First-principles data

formula & symmetry & theory & phonon contribution to the entropy (T = 50 K) [J/(mol K)] & phonon contribution to the entropy (T = 100 K) [J/(mol K)] & phonon contribution to the entropy (T = 200 K) [J/(mol K)] & phonon contribution to the entropy (T = 298 K) [J/(mol K)] & phonon contribution to the entropy (T = 600 K) [J/(mol K)] & phonon contribution to the entropy (T = 1000 K) [J/(mol K)] \\
\hline
ZnErRbTe$_3$ & Cmcm & r²SCAN+rVV10 & 54.6 & 127.8 & 222.0 & 279.6 & 382.8 & 459.0 \\